Simulation summary

crystal	space group	functional	result
hexagonal Al1 Ta1 Ti1	P6<sub>3</sub>/mmc	PET-OMAD-S (machine-learned potential)	volume of the conventional unit cell 98.03 Å³; number of atoms in the cell 6
tetragonal Ba2 In1 Zn1	P4/mmm	PET-OMat-S (machine-learned potential)	volume of the conventional unit cell 150.0 Å³; number of formula units Z 1